Calculated properties

## TmPd6Sb in P4/mmm
r²SCAN results
remark: 4f moments left out
total spin moment: 0.00 μB/formula unit

## GeV2O4 in No. 227
r2SCAN+U results
net moment per formula unit: 0.00 μB

## In3CuSb2Se2 in No. 115
r²SCAN results
total spin moment per formula unit: 0.00 μB

## intermetallic IrCo2Ni in No. 123
GGA-PBEsol results
remark: not the ground state
total magnetic moment: 3.66 μB per formula unit

## Fe8GaGe2 (iron gallium germanide) in No. 71
r²SCAN results
total magnetic moment: 20.11 μB/formula unit

## TlC4N3 in No. 2
r²SCAN results
total magnetic moment per formula unit: 0.00 μB

## RbLiCl2 (rubidium lithium chloride) in No. 140
r2SCAN+rVV10 results
magnetic moment per formula unit: 0.00 μB

## Be2NiS3 (beryllium nickel sulfide) in No. 131
r²SCAN results
magnetic moment: 0.00 μB/formula unit

## GdHSe in No. 187
r²SCAN results
net magnetisation per formula unit: 0.00 μB

## TlCu2TaS4 in Ama2
r2SCAN+rVV10 results
net magnetisation: 0.00 μB per formula unit

## intermetallic CrRu2Pb in No. 166
GGA-PBEsol results
net magnetisation per formula unit: 0.00 μB

## Zr3TaN4 (zirconium tantalum nitride) in No. 221
GGA-PBEsol results
total magnetic moment: 0.00 μB per formula unit

## TaWO4 (tantalum tungsten oxide) in No. 65
r2SCAN+U results
magnetic moment per formula unit: 0.00 μB

## MgTeO3 in Pnma
GGA-PBE results
net magnetisation per formula unit: 0.00 μB

## CuAu-ordered CuAlSe2 in P-4m2
r²SCAN results
magnetic moment: 0.00 μB per formula unit

## Heusler GaFeCo2
revPBE+D3 results
total magnetic moment: 5.01 μB/formula unit